First-principles data

Calculations on Ag2NiF6 in No. 136 with r2SCAN+U yield a spin polarisation at Fermi level of -100 %.